DFT results

orthorhombic CaBiZnO2(AsO4) in Pnma, orthorhombic, ion: O, by: vacancy, directions: 1 by r2SCAN (on a learned potential's structures, which DFT didn't relax again where its forces were small, with any size correction from that potential's own relaxations) (remark: here with no correction for the supercell's size) -> migration energy for vacancy-mediated O diffusion along the most favorable pathway 0.37 eV